We ran HSE12 on HfWCu (space group #129) and found that its softest optical mode frequency at q = 0 (negative if unstable) is 76.87 cm⁻¹.